crystal; space group; method; result
TiSnO4; Cmmm; r²SCAN; "cell volume V 135.0 Å³; number of formula units Z 2"
N₃OZr₄; Cmmm, No. 65; GGA-PBEsol; cell volume V (16 atoms) 189.0 Å³
LiNa₂P; P6₃/mmc, No. 194; r2SCAN+rVV10; cell volume V (Z = 2) 158.4 Å³
rock-salt SnS; Fm-3m; GGA-PBEsol; cell volume V (8 atoms) 189.2 Å³
Ga₂Mg₂N₄Sr; P4/m, No. 83; r²SCAN; "cell volume V (Z = 2) 230.4 Å³; volume per atom 12.80 Å³"
Sn4Ge9Si3; P3m1; GGA-PBEsol; "cell volume V 399.6 Å³; number of formula units Z 1"
Ga4AlP4As; Imm2; r²SCAN; "cell volume V 415.8 Å³; number of atoms in the cell 20"
AsGa₂Sb; P4̄m2, No. 115; LDA; "cell volume V 298.2 Å³; number of formula units Z 3"